Simulation summary

At the r2SCAN level, Mn₂PtGa (P4/mmm) shows a shear modulus of 57.9 GPa, a Young's modulus of 152 GPa, a Poisson ratio of 0.31, a density of 10.7 g/cm³, a hydrostatic bulk modulus of 135 GPa and a universal anisotropy index of 1.6.

According to r2SCAN, LaRhGe₂Si (I4mm) has a shear modulus of 56.4 GPa, a Young's modulus of 145 GPa, a Poisson ratio of 0.28, a density of 7.18 g/cm³, a hydrostatic bulk modulus of 110 GPa and a universal anisotropy index of 0.02.

According to r2SCAN, BaGaSnH (P3m1) has a shear modulus of 32.5 GPa, a Young's modulus of 77.4 GPa, a Poisson ratio of 0.19, a density of 5.59 g/cm³, a hydrostatic bulk modulus of 39.7 GPa and a universal anisotropy index of 1.1.

At the r2SCAN level, BaCaMg (Imma) shows a shear modulus of 8.2 GPa, a Young's modulus of 21.2 GPa, a Poisson ratio of 0.28, a density of 2.60 g/cm³, a hydrostatic bulk modulus of 16.2 GPa and a universal anisotropy index of 0.12.

At the r2SCAN level, LiIr₃ (Imm2) shows a shear modulus of 124 GPa, a Young's modulus of 323 GPa, a Poisson ratio of 0.30, a density of 17.8 g/cm³, a hydrostatic bulk modulus of 266 GPa and a universal anisotropy index of 0.44.

At the r2SCAN level, half-Heusler HoPtSb shows a shear modulus of 55.1 GPa, a Young's modulus of 142 GPa, a Poisson ratio of 0.29, a density of 11.4 g/cm³, a hydrostatic bulk modulus of 112 GPa and a universal anisotropy index of 0.00.

At the r2SCAN level, ScIrO₄ (P2₁/c) shows a shear modulus of 73.8 GPa, a Young's modulus of 196 GPa, a Poisson ratio of 0.33, a density of 7.46 g/cm³, a hydrostatic bulk modulus of 192 GPa and a universal anisotropy index of 0.65.

At the r2SCAN level, Sc3Ti5N8 (R-3m) shows a shear modulus of 195 GPa and a Young's modulus of 469 GPa.

According to r2SCAN+U, Cs2KMnF6 (I4/mmm) has a shear modulus of 18.6 GPa, a Young's modulus of 48.1 GPa, a Poisson ratio of 0.30, a density of 4.26 g/cm³, a hydrostatic bulk modulus of 39.1 GPa and a universal anisotropy index of 0.32. In the lab, it shows a density of 4.25 g/cm³ (powder, X-ray diffraction).

At the r2SCAN level, La₆AuZn₅ (Immm) shows a shear modulus of 25.2 GPa, a Young's modulus of 65.2 GPa, a Poisson ratio of 0.29, a density of 7.07 g/cm³, a hydrostatic bulk modulus of 52.8 GPa and a universal anisotropy index of 0.52.

According to r2SCAN, BaZr2Si8N14 (P3m1) has a shear modulus of 126 GPa and a Young's modulus of 316 GPa.

At the r2SCAN level, double perovskite La₂NiOsO₆ shows a shear modulus of 57 GPa and a Young's modulus of 154 GPa.

According to r2SCAN, ilmenite CdSnO3 (R-3) has a shear modulus of 49 GPa and a Young's modulus of 134 GPa.

According to r2SCAN+U, CoFe3Cr2(PO4)6 (R3) has a shear modulus of 60.8 GPa, a Young's modulus of 162 GPa, a Poisson ratio of 0.33, a density of 3.55 g/cm³, a hydrostatic bulk modulus of 156 GPa and a universal anisotropy index of 0.08.

At the r2SCAN level, CdAs (Pbca) shows a shear modulus of 26.4 GPa, a Young's modulus of 68.8 GPa, a Poisson ratio of 0.30, a density of 6.49 g/cm³, a hydrostatic bulk modulus of 58.3 GPa and a universal anisotropy index of 0.22. When CdAs (Pbca) is measured, the density is 6.63 g/cm³ (orthorhombic).

According to r2SCAN, HfTiIr₄Zn₂ (P4/mmm) has a shear modulus of 109 GPa, a Young's modulus of 283 GPa, a Poisson ratio of 0.30, a density of 15.9 g/cm³, a hydrostatic bulk modulus of 239 GPa and a universal anisotropy index of 0.44.